Simulation summary

When tetragonal cadmium selenide (space group P4$_{2}$/mnm) is calculated with r2SCAN+rVV10 shifted to the HSE06 gap, the computed absorption onset energy minus bandgap is 0.03 eV, the direct-transition absorption onset at α = 10 × 10⁴ cm⁻¹ is 3.04 eV, the optical absorption coefficient for vertical transitions at a wavelength of 589 nm is 5.0 per μm and the ideal solar conversion efficiency of a 0.5 micron thick PV cell without phonon-assisted absorption is 27.8 %.
We ran PET-OMat, anharmonic (SCPH), at 300 K, on a structure that the potential relaxed and DFT didn't on hexagonal ScFeC$_{2}$ (space group P6$_{3}$/mmc) (temperature: 300) and found that its MLIP-based SCPH volume V at T = 300 K is 10.25 A^3/atom.
When hexagonal CaAu$_{2}$Zn$_{3}$ (space group P6/mmm) is calculated with r2SCAN, the shortest Au–Zn bond length is 2.60 Å and the shortest Ca–Au bond length is 3.17 Å.
When LiTl2MoF6 (space group Fm-3m) is calculated with r2SCAN+U, the electron density-of-states effective mass is 0.67 m_0, the N$_{c}$ at 300 K is 1.4e+19 per cm³, the ΔE to next CB (same spin) is 1.27 eV, the energy separation to the opposite-spin conduction band minimum is 0.17 eV, the effective mass of a hole (m*$_{h}$) is 7.7 m_0 and the hole DOS mass m$_{dh}$ is 17 m_0.
When trigonal BaSrV$_{4}$N$_{8}$ (space group P$\bar{3}$1m) is calculated with Boltzmann equation in r2SCAN, the off-diagonal share of the lattice thermal conductivity at 300 K from r2SCAN Boltzmann transport is 5.11 %, the lattice thermal conductivity anisotropy ratio κ$_{max}$/κ$_{min}$ at 300 K (BTE, r2SCAN) is 2.67, the minimum principal component of κ$_{ph}$(300 K) from the BTE at the r²SCAN level is 2.64 W/m·K, the average frequency-normalised phonon linewidth at 300 K (Boltzmann transport, r2SCAN) is 1.34 % and the directionally averaged lattice contribution to the thermal conductivity at 300 K (DFT, r2SCAN) is 5.57 W/m·K.
When rhombohedral ordered Ba$_{0.5}$Ca$_{0.5}$Te (space group R$\bar{3}$m) is calculated with PBEsol on HSE06 bands+SOC, the electron mobility (directional average, 300 K) is 62.77 cm²/(V s), the ab-plane electron mobility μ$_{e}$ at T = 300 K is 62.22 cm²/(V s), the electron mobility parallel to c at 300 K is 63.88 cm²/(V s), the orientation-averaged mobility of holes at 300 K is 52.32 cm²/(V s), the basal-plane hole mobility at 300 K is 47.03 cm²/(V s) and the hole mobility along the c axis at 300 K is 62.89 cm²/(V s).
When hexagonal CaLa$_{3}$Si$_{8}$ (space group P6/mmm) is calculated with PBEsol, the shear modulus μ is 19 GPa and the elastic modulus is 53 GPa.
We ran r2SCAN on orthorhombic TiV$_{2}$Si$_{6}$ (space group C222) and found that its ⟨ε$_{2}$^inter⟩ (800–2500 nm) is 23.
We ran r2SCAN on YIr$_{2}$/AlP(001) and found that its interfacial energy is 0.60 J/m2.
When monoclinic RbGa$_{3}$Cl$_{8}$ (space group C2/m) is calculated with r2SCAN+rVV10, the electron density-of-states effective mass is 2.6 m_0, the N$_{c}$ at 300 K is 1.1e+20 per cm³, the energy offset of the second conduction band from the first is 0.19 eV, the effective mass of a hole (m*$_{h}$) is 6.6 m_0, the hole DOS mass m$_{dh}$ is 13 m_0 and the 300 K effective density of valence-band states N$_{V}$ is 1.2e+21 per cm³.
We ran vdW-DF3-opt2 on pyrite-type rhodium diselenide and found that its Rh spin moment is 0.00 μ_B.
When Sc2CoNiZn2 (space group Pmma) (1 + 1 superlattice) is calculated with MACE-MPA-0 (machine-learned potential), the mean atomic volume is 15.0 A^3/atom.
When a P6$_{3}$/m Nb$_{3}$S$_{4}$(10$\bar{1}$0) contact to Pnma CaSnO$_{3}$(001) is calculated with r2SCAN+rVV10 with HSE06 band edges (remark: this method failed a lab check: a barrier's change between two metals on one substrate), the n-type SBH is 0.253 eV and the p-type SBH is 3.95 eV.
We ran r2SCAN+rVV10 on 1L-Mo$_{0.5}$W$_{0.5}$Se$_{2}$/1L-SnS and found that its interfacial binding energy (E$_{b}$) is 19.2 meV/Å², its interfacial distance is 3.40 Å and its interfacial dipole shift is 0.0129 eV.
When tetragonal Be$_{2}$PbSiP$_{4}$ (space group I$\bar{4}$) is calculated with r2SCAN, the min. optical phonon freq. at Γ (imag. as negative) is 114.2 1/cm, the mean κ$_{lat}$ (T = 300 K) is 28.23 W/m·K, the κ$_{L}$ perpendicular to c at 300 K is 29.65 W/m·K, the c-axis κ$_{lat}$ at 300 K is 25.38 W/m·K and the orientation-averaged phonon thermal conductivity at 300 K for isotopically pure material is 28.50 W/m·K.
When NiCoV2O7 (space group Cc) is calculated with r2SCAN+U, the calculated density is 3.74 g/cm3 and the E$_{compound}$ − E$_{competing}$ phases is 25 meV per atom.
We ran r2SCAN on orthorhombic Ti$_{4}$Mn$_{3}$Rh (space group Pmmm) and found that its wavelength of the dip in reflectivity is 500 nm and its reflectivity at the dip is 49 %.
When trigonal ordered VSe$_{1.75}$S$_{0.25}$ (space group P3m1) (spins alternating (0001) planes) is calculated with HSE06+D3(BJ) (remark: doubtful: the run may have ended in a false, metastable or unconverged electronic or spin state), the electronic density of states near the Fermi level (within about 0.4 eV) is 0.243 states/eV per atom and the spin polarisation near the Fermi level is 5.73 %.
When ScRhCuZn (space group I-4m2) is calculated with r2SCAN, the bare conduction-electron plasma energy E$_{p}$ is 4.79 eV, the minimum Drude plasma frequency over polarization directions is 3.50 eV, the lowest-energy plasmon is 13.21 eV, the solar absorptance α$_{s}$ (opaque) is 42 %, the VLT (10 nm film) is 25 % and the spectral extent of optical hyperbolicity is 0.00 eV.
When orthorhombic silver bismuth telluride (space group Pnma) is calculated with HSE06, the computed smallest direct band-gap energy E$_{g}$,dir is 1.28 eV, the computed band gap with SOC is 0.47 eV and the computed lowest direct bandgap including spin-orbit interaction is 0.61 eV. Experiment gives AgBiTe2 (rocksalt (B1), Fm-3m) a band gap of 0.3 eV.
When B8 magnesium telluride (+1% biaxial strain in the (0001) plane) is calculated with r2SCAN, the min. optical phonon freq. at Γ (imag. as negative) is 91.73 1/cm, the relative permittivity ε$_{r}$ (electronic contribution, averaged over directions) is 7.598, the static refractive index n(0) averaged over directions is 2.756 and the refractive index difference n$_{e}$ − n$_{o}$ is 0.001.
We ran HSE06 on a (110)-oriented surface of tetragonal Zn$_{2}$GeSiAs$_{4}$ (space group I$\bar{4}$) (outermost layer ZnGeAs$_{2}$, subsurface ZnSiAs$_{2}$, from the bulk band edges) and found that its VBM depth below vacuum is 5.30 eV.
When tetragonal NaLi$_{2}$AsS$_{4}$ (space group I$\bar{4}$2m) is calculated with HSE06, the computed energy band gap is 3.03 eV.
When monoclinic K$_{6}$AgBr$_{5}$ (space group C2/m) is calculated with r2SCAN+rVV10, the hole effective mass m$_{h}$* at 2° to the [101] axis is 6.5 m_0, the hole effective mass m$_{h}$* at 2° to the [10$\bar{1}$] axis is 10 m_0 and the m$_{h}$* (∥ b) is 11 m_0.
When C7H6FNO4 (space group C2/c) is calculated with r2SCAN+rVV10, the effective electron mass at 12° to the a* axis is 2.5 m_0, the b-axis electron effective mass is 5.8 m_0 and the m$_{e}$* at 12° from c is 6.4 m_0.
When monoclinic CoCr$_{2}$Se$_{3}$S (space group Cm) is calculated with r2SCAN, the Co-projected ⟨ω$_{ph}$⟩ is 132 1/cm, the Cr-projected ⟨ω$_{ph}$⟩ is 218 1/cm, the Se-projected ⟨ω$_{ph}$⟩ is 161 1/cm and the S-projected ⟨ω$_{ph}$⟩ is 271 1/cm.
We ran HSE06 on Ga$_{As}$ in 2H-gallium(III) arsenide and found that its trap level E$_{t}$ − E$_{v}$ (-1/-2) is 0.78 eV and its trap depth E$_{c}$ − E$_{t}$ (-1/-2) is 0.56 eV.
When S$_{F}$ in tetragonal BaAgSF (space group P4/nmm) is calculated with r2SCAN with HSE06 band edges (remark: further charges may be stable), the zero-phonon energy for electron capture at a centre of charge 0 is 1.77 eV, the lattice reorganization energy λ (e⁻ capture, initial q = 0) is 0.45 eV, the mean phonon energy E$_{ph}$ for capture of an electron by the 0 charge state is 25 meV, the lower bound on the HR factor for electron capture at charge 0 is 17.7, the classical barrier for electron capture by multiphonon emission at a center of charge 0 is 0.98 eV and the PL peak position for radiative electron capture by the 0 charge state is 1.32 eV.
We ran PBEsol+D3(BJ) on In4Bi3Sb (space group P-43m) (remark: doubtful: it includes the strain energy of another functional's geometry) and found that its formation energy referenced to the F$\bar{4}$3m phases of InSb and InBi is 3.273 meV per atom.
We ran r2SCAN+rVV10 on Rb2NaLiSr4I12 (space group C2/m) and found that its mean atomic volume is 46.0 A^3/atom.
When orthorhombic SnGe$_{11}$ (space group C222) is calculated with GFN1-xTB (tight binding), the K$_{0}$ is 70 GPa.
When trigonal Cs$_{2}$PbMnBr$_{6}$ (space group P$\bar{3}$m1) is calculated with r2SCAN+U+rVV10 shifted to the HSE06 gap, the direct-transition absorption onset at α = 1 × 10⁴ cm⁻¹ is 4.63 eV, the computed absorption onset energy minus bandgap is 0.37 eV, the direct-transition absorption onset at α = 10 × 10⁴ cm⁻¹ is 4.74 eV, the optical absorption coefficient for vertical transitions at a wavelength of 589 nm is 0.00 per μm and the ideal solar conversion efficiency of a 0.5 micron thick PV cell without phonon-assisted absorption is 0.0 %.